First-principles data

1. AlPtCoRu in #216: PBEsol unit cell volume 212.8 Å³, number of atoms in the cell 16
2. alpha-quartz SiO$_2$: PBEsol unit-cell volume (Z = 3) 115.4 Å³
3. RhTaP in #62: r2SCAN volume of the unit cell 168.8 Å³, number of formula units Z 4
4. Y2Se3 in C2/c: r2SCAN+rVV10 conventional cell volume (Z = 4) 569.2 Å³
5. In$_2$Po$_5$ in #12: r2SCAN+D4 volume of the unit cell 529.7 Å³, number of formula units Z 2
6. FeAlO3 in R32: MACE-MPA-0 (machine-learned potential) (remark: not the ground state) cell volume V (hexagonal axes, Z = 6) 290.7 Å³
7. ZnCdTe2 in P4/mmm: r2SCAN unit cell volume (4 atoms) 104.4 Å³, volume per atom 26.09 Å³
8. ZnLa$_2$BaS$_5$ in #140: PBEsol conventional cell volume (36 atoms) 838.4 Å³
9. TiHfGe2Si2 in C2: PET-OMAD-S (machine-learned potential) cell volume (12 atoms) 187.9 Å³
10. Pb3CdSe2Te2 in R-3m: PET-MAD-S 1.6 (machine-learned potential) cell volume (hexagonal axes) 727.9 Å³, number of formula units Z 3
11. Ba$_3$Si$_2$Po$_6$ in #167: r2SCAN volume of the conventional unit cell (hexagonal axes, 66 atoms) 2782 Å³
12. PbSn$_2$Si$_5$ in #8: HISS unit cell volume 402.4 Å³, number of formula units Z 2, volume per atom 25.15 Å³